Simulation summary

## As6 Sc5 Zr5 in Amm2
r²SCAN results
elastic constant (C44): 71.3 GPa
elastic constant (C55): 57.5 GPa
elastic constant (C66): 56.7 GPa

## As4 Hf1 Ni2 Pd2 Zr2 in Pm
r²SCAN results
elastic constant (C11): 195 GPa
elastic constant (C12): 100 GPa
elastic constant (C13): 92.5 GPa
elastic constant (C22): 215 GPa
elastic constant (C23): 109 GPa
elastic constant (C33): 242 GPa

## Cl11 Cs1 Hg5 in C2/m
r2SCAN+rVV10 results
elastic constant (C11): 26.0 GPa
elastic constant (C12): 11.7 GPa
elastic constant (C13): 12.3 GPa
elastic constant (C22): 26.5 GPa
elastic constant (C23): 6.3 GPa
elastic constant (C33): 30.6 GPa

## CeMg2Si2-type BaPd2As2
r²SCAN results
elastic constant (C11): 137 GPa
elastic constant (C12): 33.6 GPa
elastic constant (C13): 38.6 GPa
elastic constant (C33): 82.7 GPa
elastic constant (C44): 23.8 GPa
elastic constant (C66): 23.8 GPa

## IrP3O9 in Cc
r²SCAN results
elastic constant (C46): 14.0 GPa

## B2 Ca3 O6 in P-1
r²SCAN results
elastic constant (C44): 48.1 GPa
elastic constant (C55): 55.5 GPa
elastic constant (C66): 76.6 GPa
elastic constant (C14): -1.9 GPa
elastic constant (C15): -30.2 GPa
elastic constant (C16): 9.5 GPa

## La2Pd3AuSn2 in P3m1
r²SCAN results
elastic constant (C11): 134 GPa
elastic constant (C12): 74.4 GPa
elastic constant (C13): 64.6 GPa
elastic constant (C33): 98.6 GPa
elastic constant (C44): 32.2 GPa
elastic constant (C14): 3.8 GPa

## Al2 Co1 La3 O9 in P-3m1
r2SCAN+U results
elastic constant (C11): 407 GPa
elastic constant (C12): 122 GPa
elastic constant (C13): 113 GPa
elastic constant (C33): 416 GPa
elastic constant (C44): 135 GPa
elastic constant (C14): 11.5 GPa

## Be1 Cr1 Nd3 S7 in P63
r²SCAN results
elastic constant (C11): 108 GPa
elastic constant (C12): 30.3 GPa
elastic constant (C13): 43.7 GPa
elastic constant (C33): 103 GPa
elastic constant (C44): 40.7 GPa

## Al1 Fe1 Ir1 Zr1 in F-43m
r²SCAN results
elastic constant (C11): 357 GPa
elastic constant (C12): 131 GPa
elastic constant (C44): 120 GPa

## P2 Rb4 Se9 in C2/c
r2SCAN+rVV10 results
elastic constant (C44): 5.5 GPa
elastic constant (C55): 10.5 GPa
elastic constant (C66): 9.5 GPa
elastic constant (C15): 0.0 GPa
elastic constant (C25): -1.1 GPa
elastic constant (C35): 2.9 GPa

## Al11 Cu1 Y1 in C2/m
r²SCAN results
elastic constant (C44): 44.3 GPa
elastic constant (C55): 30.9 GPa
elastic constant (C66): 26.5 GPa
elastic constant (C15): -3.5 GPa
elastic constant (C25): -3.5 GPa
elastic constant (C35): -1.2 GPa

## Ir2 Sb2 Sc1 Ta1 in Pmn21
r²SCAN results
elastic constant (C44): 81.0 GPa
elastic constant (C55): 79.2 GPa
elastic constant (C66): 66.3 GPa

## Mo6 Nb2 V3 in C2/m
r²SCAN results
elastic constant (C46): -28.2 GPa

## O9 Ti3 V2 in C2/c
r2SCAN+U results
elastic constant (C44): 113 GPa
elastic constant (C55): 78.3 GPa
elastic constant (C66): 103 GPa
elastic constant (C15): 5.3 GPa
elastic constant (C25): 5.7 GPa
elastic constant (C35): -29.1 GPa

## ZrAg5 in C2/m
r²SCAN results
elastic constant (C46): -12.5 GPa